Simulation summary

Task: estimate the r²SCAN result for non-crystalline Al₀.₆₂La₀.₃₈O₁.₅ (remark: a learned potential made the glass).
Answer: static dielectric constant 14.244

Q: What does r²SCAN give for non-crystalline Ta₀.₅₁Al₀.₄₉O₂.₀₁ (remark: a learned potential made the glass)?
A: The static dielectric constant is 12.192.

Q: What does r²SCAN give for non-crystalline Ge₄₄Se₄₀Si₁₆ (remark: a learned potential made the glass)?
A: The static dielectric constant is 15.435.

Task: estimate the r²SCAN result for non-crystalline Hf₀.₅₅Zr₀.₃₂Si₀.₁₃O₂ (remark: a learned potential made the glass).
Answer: static dielectric constant 17.857

Q: What does r²SCAN give for non-crystalline Ti₀.₃₇Al₀.₃₅Hf₀.₂₈O₁.₈₂₅ (remark: a learned potential made the glass)?
A: The static dielectric constant is 18.226.

Q: What does r²SCAN give for non-crystalline La₀.₇₉Mg₀.₂₁O₁.₃₉₅ (remark: a learned potential made the glass)?
A: The static dielectric constant is 23.612.

Q: What does r²SCAN give for non-crystalline SiAlOxNy (Si:Al = 64:36, O:N = 68:32) (remark: a learned potential made the glass)?
A: The static dielectric constant is 6.780.

Q: What does r²SCAN give for non-crystalline AlBZrOxNy (Al:B:Zr = 64:21:15, O:N = 86:14) (remark: a learned potential made the glass)?
A: The static dielectric constant is 9.477.

Task: estimate the r²SCAN result for amorphous Hf67Si16Ti9Zr8 oxide (remark: a learned potential made the glass).
Answer: static dielectric constant 17.214

Q: What does r²SCAN give for non-crystalline Si–C–N–H (44 at.% Si, 20 at.% C, 12 at.% N and 24 at.% H, ρ = 2.240 g/cm³) (remark: a learned potential made the glass)?
A: The static dielectric constant is 8.803.

Q: What does r²SCAN give for amorphous In38Zn38Al24 oxide (remark: a learned potential made the glass)?
A: The static dielectric constant is 13.502.

Q: What does r²SCAN give for amorphous As29Sb10In9Se52 (remark: a learned potential made the glass)?
A: The static dielectric constant is 17.688.

Task: estimate the r²SCAN result for non-crystalline SiBOxNy (Si:B = 92:8, O:N = 8:92) (remark: a learned potential made the glass).
Answer: static dielectric constant 8.016

Q: What does r²SCAN give for non-crystalline Si₀.₅₉Al₀.₂₇Ca₀.₁₄O₁.₇₂₅ (remark: a learned potential made the glass)?
A: The static dielectric constant is 5.98.

Q: What does r²SCAN give for non-crystalline Si₀.₅₇P₀.₁₆Ti₀.₁₅La₀.₁₂O₂.₀₂ (remark: a learned potential made the glass)?
A: The static dielectric constant is 6.852.

Q: What does r²SCAN give for amorphous Al42Si36Hf22 oxynitride with 21% N (remark: a learned potential made the glass)?
A: The static dielectric constant is 9.842.